NbMn in Cmmm; PET-OMat-S (machine-learned potential); cell volume: 58.99 Å³; number of formula units Z: 2; volume per atom: 14.75 Å³
Ba1 Cu2 La2 O6 in I4/mmm, no. 139; PBE+D3; unit cell volume (Z = 2): 310.8 Å³
Co1 Cu1 Ge2 in Pnnm, no. 58; PBE; conventional cell volume: 118.6 Å³; number of formula units Z: 2
hexagonal lanthanum(III) oxide; r2SCAN; conventional cell volume (Z = 1): 82.17 Å³
Ag3 Au1 Cu2 Sn2 in Amm2, no. 38; PET-OMat-S (machine-learned potential); unit-cell volume: 287.9 Å³; number of formula units Z: 2
Cd1 Pb3 Se5 Sn2 Te1 in Cmmm, no. 65; PBEsol; cell volume (24 atoms): 662.4 Å³
Ba1 N2 Sr4 Te2 in C2/m, no. 12; MS-B86bl; conventional cell volume: 591.5 Å³; number of atoms in the cell: 18; volume per atom: 32.86 Å³
Sr2CaUO6 in P21/c; r2SCAN+U; volume of the conventional unit cell (Z = 2): 305.2 Å³; volume per atom: 15.26 Å³